According to GGA-PBEsol, ordered Cs₁.₅Rb₀.₅CaH₄ [No. 38] has a harmonic average of the effective mass of holes over crystal directions of 1.043 mₑ and a formation energy referenced to the I4/mmm phases of Cs₂CaH₄ and Rb₂CaH₄ of 2.110 meV/atom. At the r²SCAN+rVV10 level, Ca3Pt2Bi3 [Cmcm] shows a mean atomic volume of 25.8 A^3/atom. At the r²SCAN level, BiO₄Sc [No. 13] (at 600 K) shows a phonon frequency below which 50% of the heat is carried for a grain size of 100 nm of 75 cm⁻¹ and a phonon frequency below which 90% of the heat is carried for a grain size of 100 nm of 287 cm⁻¹. At the GGA-PBEsol level, ordered In₀.₅Al₀.₂₅Ga₀.₂₅Se [No. 1] shows a length of lattice vector a of 6.423 Å, a unit-cell edge length b of 6.507 Å, a c-axis lattice parameter of 6.518 Å, a theoretical density of 5.162 g/cm3 and an avg. NN distance rNN of 2.542 Å. At the r²SCAN level, TaNb4Sn [C2/m] shows a ρλ figure of merit along the worst transport axis of 18.6 ×10⁻¹⁶ Ω m². At the PBE0 level, C₂CdFeO₆ [No. 148] (spins alternating (10-10) planes) shows a computed E_gap of 4.16 eV. According to r²SCAN+DMFT at 600 K, Ca₆NbO₈ [No. 225] has a magnetic-ion contribution to the states at the poorer edge of the DMFT gap (0 if there is no gap or a wide band sets it) of 76 %. According to HSE06, AgLaSn₂Te₄ [No. 10] has a computed E_gap of 0.76 eV.